First-principles data

compound	space group	method	result
Pb$_2$Ru$_2$Th	I4/mmm	DFT-r2SCAN	unit cell volume (10 atoms) 229.2 Å³
Cs$_2$SF$_4$Cl$_2$	I4/m	HSE03	unit cell volume 508.9 Å³; number of atoms in the cell 18